Q: What does r2SCAN+U give for a neutral vacancy on the oxygen sublattice in Bi₄W₂TeO₁₅ (C2/c, monoclinic) (O-rich limit)?
A: The E_f is 1.74 eV.

Task: estimate the DFT-HSE06 result for a neutral vacancy on the strontium sublattice in Sr-Ir-Rh compound Sr₂Ir₃Rh (R3̄m, rhombohedral) (vs. pure elements, 24 atoms/cell) (remark: doubtful: it includes the strain energy of another functional's geometry).
Answer: E_f 3.09 eV

Q: What does DFT-r2SCAN give for a neutral selenium-on-copper antisite defect in sodium copper manganese selenide NaCuMnSe₂ (Cm, monoclinic) (vs. pure elements, 30 atoms/cell) (remark: doubtful: it includes the strain energy of another functional's geometry)?
A: The E_f is 2.16 eV.

Q: What does DFT-PBEsol give for a neutral In-on-Zn antisite in CaZnIn (Pnma) (24-atom cell, from the pure elements)?
A: The E_f is -0.15 eV.

Q: What does DFT-r2SCAN give for a neutral vacancy on the oxygen sublattice in Sr₂CuFeO₃S (P4/nmm, tetragonal) (Wyckoff 4f, x = 0.75, y = 0.25, z = 0.29, oxygen-rich growth conditions)?
A: The E_f is 4.61 eV.

Q: What does DFT-r2SCAN give for a neutral vacancy on the silicon sublattice in D88 pentatitanium trisilicide (Si-rich limit)?
A: The E_f is 4.03 eV.

Task: estimate the DFT-HSE06 result for a neutral aluminum-on-hafnium antisite defect in Hf-Ti-Al compound Hf₂Ti₂Al₃ (Cmmm, orthorhombic) (vs. pure elements, 28 atoms/cell) (remark: doubtful: it includes the strain energy of another functional's geometry).
Answer: E_f 0.83 eV

Task: estimate the DFT-PBEsol result for a neutral vacancy on the aluminum sublattice (site 2 of 5) in indium gallium aluminum phosphide InGaAl₅P₇ (R3m, rhombohedral) (vs. pure elements, 42 atoms/cell).
Answer: E_f 3.15 eV

Q: What does DFT-r2SCAN give for a neutral N vacancy in Mn4VN5 (P4/nmm) (N-rich)?
A: The E_f is 0.63 eV.

Q: What does DFT-r2SCAN give for a neutral vacancy on the oxygen sublattice in Be₂(BO₃)F (Pbca, orthorhombic) (O-rich limit)?
A: The E_f is 7.35 eV.

Q: What does r2SCAN+rVV10 give for a neutral vacancy on the platinum sublattice in actinium platinum selenide Ac₄PtSe₃ (Cmmm, orthorhombic) (Pt-rich limit)?
A: The E_f is 2.89 eV.

Task: estimate the r2SCAN+SOC result for a neutral Al-on-Ge antisite in Sr2Au4Al3Ge (P-4m2) (40-atom cell, from the pure elements) (remark: doubtful: it includes the strain energy of another functional's geometry).
Answer: E_f -0.72 eV

Task: estimate the DFT-r2SCAN result for a neutral O vacancy in Ag2GeO3 (P212121) (O-rich).
Answer: E_f 2.13 eV

Task: estimate the DFT-HSE06 result for a neutral Al vacancy (site 2 of 3) in HfRh6Al5 (C2/m) (36-atom cell, from the pure elements) (remark: doubtful: it includes the strain energy of another functional's geometry).
Answer: E_f 2.26 eV

Q: What does SevenNet-0 (machine-learned potential) give for a neutral selenium interstitial in La₃GeSe₂ (Immm, orthorhombic) (vs. pure elements, 30 atoms/cell)?
A: The E_f is -0.02 eV.

Q: What does WC give for a neutral indium-on-silver antisite defect (next to 12 Ag) in Au-Ag-In compound Au₃Ag₅In₄ (P3m1, trigonal) (vs. pure elements, 48 atoms/cell) (remark: doubtful: it includes the strain energy of another functional's geometry)?
A: The E_f is -0.47 eV.